Computed values

- NbS2ICl [No. 8]: r²SCAN+rVV10 energy of formation -1.00 eV per atom